Computed values

formula & symmetry & method & E_form [eV/atom] \\
\hline
In2SeS & Pmma & r2SCAN+rVV10 & -0.65 \\
ScInSb2O8 & C2/c & r2SCAN & -2.13 \\
MnPtBe2 & Fm-3m & PBE & -0.46 \\
ScHCl2 & P63/mmc & r2SCAN & -1.84 \\
LaPtSi3 & I4mm & r2SCAN & -0.88 \\
CsAlSi & P4/nmm & r2SCAN & -0.12 \\
tetragonal SrMnSiTe4 & #82 & PBEsol & -0.47 \\
CsCl-type CaCd & - & PBEsol & -0.36 \\
ZrTi2Ta & C2/m & r2SCAN & 0.17 \\
tetragonal Cs2SnO2F2 & #139 & r2SCAN & -2.32 \\
monoclinic Ga2AlP2N & #8 & vdW-DF & -0.55 \\
tetragonal B5H9 & #107 & r2SCAN+rVV10 & -0.04 \\
tetragonal S4N2 & #102 & r2SCAN+D4 & 0.43 \\
rhombohedral ScAlN2 & #160 & PBEsol & -1.50 \\
cubic NaAcTl2 & #225 & r2SCAN+rVV10 & -0.37 \\
orthorhombic CuBe4As3 & #73 & r2SCAN & -0.11 \\